Simulation summary

[OFR2] In3As2Sb (P-3m1): unit-cell volume (Z = 1) = 144.9 Å³
[DFT-HSE06] Tl2SnS3 (Cmcm): unit-cell volume (Z = 4) = 701.0 Å³
[DFT-r2SCAN] MnPt5Cu2 (I4/mmm): unit-cell volume = 227.7 Å³, number of atoms in the cell = 16
[DFT-r2SCAN] Hg3Sn3Se4Te2 (C2/m): unit-cell volume (24 atoms) = 648.1 Å³
[DFT-PBE] Li2PdGa (F-43m): unit-cell volume (16 atoms) = 226.9 Å³, volume per atom = 14.18 Å³
[DFT-r2SCAN] CsTaCl6 (F-43m): unit-cell volume (32 atoms) = 1114 Å³
[DFT-r2SCAN] TaV2CN2 (Amm2): unit-cell volume (Z = 2) = 114.7 Å³
[DFT-HSE06] Na2HgTe (Fm-3m): unit-cell volume (Z = 4) = 446.5 Å³, volume per atom = 27.90 Å³
[DFT-HSE06] half-Heusler HfIrBi: unit-cell volume (12 atoms) = 261.4 Å³, volume per atom = 21.78 Å³
[DFT-r2SCAN] Y2Si3 (Imm2): unit-cell volume (10 atoms) = 215.0 Å³
[MACE-MPA-0 (machine-learned potential)] trigonal Y2O2S: unit-cell volume (Z = 1) = 83.56 Å³
[PBE+U] Pb5HfMn4O15 (Cmm2): unit-cell volume (50 atoms) = 634.0 Å³
[r²SCAN+rVV10] InGa3O6 (P-1): unit-cell volume = 225.4 Å³, number of atoms in the cell = 20
[rigid-ion Morse (force field)] alpha-PbO2-type GeO2 (Pbcn): unit-cell volume = 112.2 Å³, number of formula units Z = 4
[PET-OMAD-S (machine-learned potential)] MoB2 (P6_3/mmc): unit-cell volume = 55.87 Å³, number of atoms in the cell = 6
[MACE-MPA-0 (machine-learned potential)] CaTiO2Te (P4/mmm): unit-cell volume = 91.34 Å³, number of formula units Z = 1
[DFT-PBEsol] Fr2MoOCl5 (I4mm): unit-cell volume = 546.9 Å³, number of formula units Z = 2
[DFT-PBE] 3R-CuInO2: unit-cell volume (hexagonal axes) = 170.6 Å³, number of atoms in the cell = 12, volume per atom = 14.22 Å³
[r²SCAN+rVV10] Tl2PaBr4Cl2 (C2/m): unit-cell volume (Z = 2) = 588.6 Å³
[SevenNet-l3i5 (machine-learned potential)] CsAlTe2 (C2/c): unit-cell volume = 706.2 Å³, number of atoms in the cell = 16, volume per atom = 44.14 Å³
[DFT-r2SCAN] monoclinic Na3Sc2(PO4)3 (Cc): unit-cell volume = 1046 Å³, number of formula units Z = 4
[DFT-PBEsol] ScIr2Al (Fm-3m): unit-cell volume (Z = 4) = 235.6 Å³
[DFT-r2SCAN] Eu2Rh3IrAs4 (P-4m2): unit-cell volume (Z = 1) = 192.5 Å³
[DFT-r2SCAN] K2PbPBr (Cmmm) (remark: doubtful: the k-mesh, or the interpolation on it, may be too coarse): unit-cell volume = 354.7 Å³, number of formula units Z = 2